Calculated properties

A (001) slab of CoTi (around 8 Å in thickness) was studied in vdW-DF-cx, where its density of states within about 0.2 eV of the Fermi level equals 0.889 states/eV per atom.
rhombohedral CrO3V [R3c, No. 161] was studied in r2SCAN+U, where its energy above hull equals 8 meV/atom and its density equals 5.05 g/cm³.
Within r2SCAN meta-GGA, rhombohedral Al4Co2Mn [R-3m, No. 166] is found to have a ratio of the second-greatest to the greatest of the three principal plasma energies of 1, a share of sunlight that a flat surface absorbs of 47 %, a transmittance of daylight through a film 10 nm thick of 34 %, a plasmonic quality −ε1/ε2 at 633 nm of 0.10, a reflectance at 633 nm of 52 % and a contrast of the reflectance between polarisations at 633 nm of 11 points.
rhombohedral O8S2TcTl [R-3, No. 148] was studied in r2SCAN meta-GGA, where its hole mass (in the ab plane) equals 7.0 m_e and its hole mass (along c) equals 32 m_e.
Within MACE-MPA-0 (machine-learned potential), monoclinic GaLi3O8P2 [C2/m, No. 12] is found to have a lowest optical phonon at the zone centre (negative if imaginary) of 142.5 cm⁻¹.
Within r2SCAN meta-GGA, hexagonal Cu2TeY2 [P-6m2, No. 187] is found to have a phonon energy below which half of the resistivity at 77 K lies of 9.8 meV.
SbNiF6 [R-3] was studied in r2SCAN meta-GGA, where its refractive index at 589 nm equals 2.223, its extinction coefficient at 589 nm equals 1.079, its refractive index at 193 nm equals 1.587 and its extinction coefficient at 193 nm equals 0.512.
SnSbTe2 [P4/mmm] was studied in r2SCAN+rVV10, where its elastic constant (C11) equals 71.3 GPa, its elastic constant (C12) equals 67.6 GPa, its elastic constant (C13) equals 14.3 GPa, its elastic constant (C33) equals 123 GPa, its elastic constant (C44) equals 0.3 GPa and its elastic constant (C66) equals 48.2 GPa.
Within r2SCAN meta-GGA, monoclinic lithium metastannate [C2/c, No. 15] is found to have a vibrational free energy (50 K) of 65 meV/atom, a vibrational free energy (100 K) of 64 meV/atom, a vibrational free energy (200 K) of 56 meV/atom, a vibrational free energy (298 K) of 40 meV/atom, a vibrational free energy (600 K) of -43 meV/atom and a vibrational free energy (1000 K) of -210 meV/atom.
Y3SiN [Cmcm] (+1% biaxial strain in the (001) plane) was studied in r2SCAN meta-GGA, where its volume equals 21.3 Å³/atom.
Antisite Ca on the Ge sublattice in tetragonal Ca2GeN4Si [I-4, No. 82] was studied in r2SCAN with HSE06 band edges, where its unpaired electrons (charge +4) equals 2, its unpaired electrons (charge +3) equals 1, its unpaired electrons (charge +1) equals 3, its unpaired electrons (charge 0) equals 2, its unpaired electrons (charge -1) equals 1 and its unpaired electrons (charge -2) equals 0.00.
A (201) slab of orthorhombic Ca2IrO4 [Cmmm, No. 65] (top layer O, then Ca2IrO2) was studied in r2SCAN meta-GGA, where its moment within spheres of topmost atoms (Ir) equals 0.50 μB.